Computed values

1. ordered Cd<sub>0.5</sub>Hg<sub>0.25</sub>Mg<sub>0.25</sub>S (space group R3m, no. 160): DFT-PBEsol volume of the conventional unit cell (hexagonal axes) 583.6 Å³, number of atoms in the cell 24
2. ordered Rb<sub>0.5</sub>Li<sub>0.5</sub>PO<sub>3</sub> (space group Fdd2, no. 43): DFT (r2SCAN) volume of the conventional unit cell (320 atoms) 4611 Å³
3. Mn2FeB2 (space group P4/mbm): DFT (r2SCAN) volume of the conventional unit cell 89.30 Å³, number of atoms in the cell 10
4. Cu<sub>3</sub>Si (space group P4/mmm, no. 123): hybrid DFT (HSE06) volume of the conventional unit cell 47.93 Å³, number of formula units Z 1, volume per atom 11.98 Å³
5. AlN (space group P4<sub>2</sub>/mnm, no. 136): MEAM (force field) (remark: doubtful: it relaxed to a cell whose proportions differ from the given one's by over 8%) volume of the conventional unit cell 86.66 Å³, number of atoms in the cell 8, volume per atom 10.83 Å³
6. SrZnNiO<sub>3</sub> (space group Pmmn, no. 59): r2SCAN+U volume of the conventional unit cell (Z = 4) 290.4 Å³
7. ordered Ta<sub>0.5</sub>Nb<sub>0.5</sub>PtAu<sub>4</sub> (space group C2/m, no. 12): DFT (r2SCAN) volume of the conventional unit cell (24 atoms) 409.7 Å³
8. Y4SiPSe2 (space group P2/m): DFT-PBEsol volume of the conventional unit cell 185.5 Å³, number of formula units Z 1
9. Ba<sub>16</sub>AgHf<sub>3</sub>O<sub>24</sub> (space group P-1, no. 2): r2SCAN0 volume of the conventional unit cell 791.1 Å³, number of atoms in the cell 44
10. V<sub>2</sub>RuCoSi<sub>2</sub> (space group Pmn2<sub>1</sub>, no. 31): MACE-MPA-0 (machine-learned potential) volume of the conventional unit cell (Z = 2) 155.0 Å³
11. Pt2Si (space group I4/mmm): r2SCAN0 volume of the conventional unit cell (6 atoms) 90.54 Å³, volume per atom 15.09 Å³
12. NaMn2InBr6 (space group C2/c): r2SCAN+U+rVV10 volume of the conventional unit cell (Z = 4) 1316 Å³, volume per atom 32.91 Å³
13. AuSbSe (space group Pca2<sub>1</sub>, no. 29): r2SCAN+rVV10 volume of the conventional unit cell (12 atoms) 312.4 Å³
14. CuCrSnSe<sub>4</sub> (space group Imma, no. 74): MACE-MPA-0 (machine-learned potential) volume of the conventional unit cell (28 atoms) 627.9 Å³, volume per atom 22.42 Å³
15. Rb2CaZn2Se3S (space group Cm): SevenNet-0 (machine-learned potential) volume of the conventional unit cell 509.9 Å³, number of atoms in the cell 18
16. Ti<sub>2</sub>RhAl (space group P4/mmm, no. 123): DFT-PBEsol volume of the conventional unit cell 59.20 Å³, number of formula units Z 1, volume per atom 14.80 Å³
17. Li<sub>2</sub>BiNbO<sub>6</sub> (space group R3, no. 146): DFT-PBEsol volume of the conventional unit cell (hexagonal axes) 330.5 Å³, number of formula units Z 3
18. Zn<sub>2</sub>SSe (space group P-6m2, no. 187): DFT (r2SCAN) volume of the conventional unit cell 70.66 Å³, number of formula units Z 1
19. TaCl<sub>3</sub> (space group C2/m, no. 12): RPBE volume of the conventional unit cell 486.7 Å³, number of formula units Z 4
20. La<sub>3</sub>SbO<sub>3</sub> (space group C2/m, no. 12): DFT (r2SCAN) volume of the conventional unit cell (Z = 4) 620.6 Å³
21. MgZn<sub>2</sub>F<sub>6</sub> (space group P-31m, no. 162): DFT (r2SCAN) volume of the conventional unit cell (9 atoms) 99.60 Å³, volume per atom 11.07 Å³
22. NaLiBeGeSe4 (space group I-4): hybrid DFT (HSE06) volume of the conventional unit cell 369.7 Å³, number of atoms in the cell 16
23. Pb2NbMoS4 (space group P-6m2): vdW-DF3-opt2 volume of the conventional unit cell 172.9 Å³, number of formula units Z 1
24. PtNi<sub>2</sub> (space group Immm, no. 71): EAM (force field) volume of the conventional unit cell 70.83 Å³, number of formula units Z 2, volume per atom 11.81 Å³
25. Sb2Al3As5 (space group R3m): DFT-PBE volume of the conventional unit cell (hexagonal axes, Z = 3) 826.1 Å³
26. ZnAlON (space group Pmc2<sub>1</sub>, no. 26): HSE06+D3 volume of the conventional unit cell (Z = 2) 86.40 Å³
27. In4TeSe2S (space group P3m1): MACE-MPA-0+D3(BJ) (machine-learned potential) volume of the conventional unit cell 244.7 Å³, number of atoms in the cell 8
28. SrCdAgSn<sub>2</sub> (space group I-4m2, no. 119): PET-OMat-S (machine-learned potential) volume of the conventional unit cell (Z = 2) 275.7 Å³, volume per atom 27.57 Å³
29. SrPdCd<sub>4</sub> (space group F-43m, no. 216): DFT-PBEsol volume of the conventional unit cell (24 atoms) 517.3 Å³
30. ZnInPS (space group R3m, no. 160): DFT (r2SCAN) volume of the conventional unit cell (hexagonal axes) 275.3 Å³, number of formula units Z 3, volume per atom 22.94 Å³
31. BaSrIn2Sn2 (space group P63/mmc): DFT (r2SCAN) volume of the conventional unit cell 401.8 Å³, number of formula units Z 2, volume per atom 33.48 Å³
32. WGeSi (space group I4mm, no. 107): PET-OMat-S (machine-learned potential) volume of the conventional unit cell 87.20 Å³, number of formula units Z 2, volume per atom 14.53 Å³